Simulation summary

[r2SCAN+rVV10] YZrCo₃Al (R3m): unit cell volume (hexagonal axes, 18 atoms) = 267.0 Å³
[DFT (r2SCAN)] MgGa₃ZrN₅ (R3m): unit cell volume (hexagonal axes, 30 atoms) = 357.6 Å³
[DFT-PBEsol] tricobalt tellurate (Co₃TeO₆) (R3) (remark: not the ground state): unit cell volume (hexagonal axes, Z = 3) = 313.9 Å³, volume per atom = 10.46 Å³
[DFT-PBEsol] Si₃Ge (P4̄m2): unit cell volume = 82.56 Å³, number of formula units Z = 1
[DFT (r2SCAN)] Ba6Pt2N (P21/c): unit cell volume (18 atoms) = 659.3 Å³
[r2SCAN+rVV10] Rb₂PbCrBr₆ (P1̄): unit cell volume (20 atoms) = 644.6 Å³, volume per atom = 32.23 Å³
[PBE+U] TaPO5 (C2/m): unit cell volume (Z = 4) = 367.6 Å³, volume per atom = 13.13 Å³
[DFT-PBEsol] HfO2 (C2/m): unit cell volume = 256.3 Å³, number of formula units Z = 6, volume per atom = 14.24 Å³
[DFT-PBEsol] EuC2 (I4/mmm): unit cell volume (Z = 2) = 93.04 Å³
[DFT-PBEsol] Cu₃AsTe₄ (I4̄2m): unit cell volume = 413.6 Å³, number of atoms in the cell = 16, volume per atom = 25.85 Å³
[DFT-PBEsol] SrNi₄O₈ (R3̄m): unit cell volume (hexagonal axes) = 486.0 Å³, number of atoms in the cell = 39, volume per atom = 12.46 Å³
[r2SCAN+rVV10] NaLi₂VO₄ (Pmn2₁): unit cell volume = 182.1 Å³, number of formula units Z = 2, volume per atom = 11.38 Å³
[hybrid DFT (HSE06)] HfCo₃ (Pm3̄m) (remark: doubtful: the run may have ended in a false, metastable or unconverged electronic or spin state): unit cell volume (4 atoms) = 53.91 Å³, volume per atom = 13.48 Å³
[DFT (r2SCAN)] PtCoSi₂ (P2₁): unit cell volume (8 atoms) = 100.2 Å³
[DFT-PBEsol] Y2CrN (C2/m): unit cell volume = 149.8 Å³, number of formula units Z = 2
[rSCAN] rock-salt rubidium bromide (Fm3̄m): unit cell volume (Z = 4) = 330.8 Å³
[r2SCAN+rVV10] Na₂Li₃Hg₃ (P6₃/mcm): unit cell volume (Z = 2) = 352.5 Å³
[AM05] Au2Pd (I4/mmm): unit cell volume = 97.09 Å³, number of formula units Z = 2, volume per atom = 16.18 Å³
[r2SCAN+rVV10] MgP2 (Pna21): unit cell volume = 275.2 Å³, number of atoms in the cell = 12, volume per atom = 22.93 Å³
[rev-vdW-DF2] NiSb4Te7 (P-3m1): unit cell volume = 356.5 Å³, number of formula units Z = 1
[r2SCAN+D3(BJ)] AuGaTe2 (P1): unit cell volume (Z = 2) = 235.4 Å³
[PBE+D3(BJ)] BiSeCl (Pnma): unit cell volume (12 atoms) = 328.9 Å³
[r2SCAN+rVV10] α-CsCl (Pm-3m): unit cell volume (Z = 1) = 68.16 Å³
[PBE+U] EuEr2O4 (Pnma): unit cell volume = 406.8 Å³, number of atoms in the cell = 28